Calculated properties

Task: estimate the LDA result for Ni25Si9 (P-3, trigonal).
Answer: conventional cell volume (Z = 1) 349.9 Å³ and volume per atom 10.29 Å³

Task: estimate the r2SCAN+U result for Ba3Fe2TiO8 (Ama2, orthorhombic).
Answer: volume of the unit cell 804.7 Å³ and number of atoms in the cell 56

Q: What does PBEsol give for Zr2V3Ir (P63/mmc, hexagonal)?
A: The unit cell volume (Z = 2) is 193.0 Å³ and the volume per atom is 16.08 Å³.

Task: estimate the SevenNet-0 (machine-learned potential) result for HfTa4 (Fmmm, orthorhombic).
Answer: unit cell volume (Z = 4) 378.3 Å³